In2PdIrMg4 (P-6m2, no. 187) by MACE-MPA-0 (machine-learned potential) → enthalpy of formation -0.37 eV per atom
PdSrAs (P6_3/mmc, no. 194) by r2SCAN+SOC → enthalpy of formation -1.09 eV per atom
TaMg2O3 (P-3m1, no. 164) by LDA → enthalpy of formation -2.69 eV per atom
In2MgSeSTe2 (Pc, no. 7) by LDA (remark: doubtful: it includes the strain energy of another functional's geometry) → enthalpy of formation -0.57 eV per atom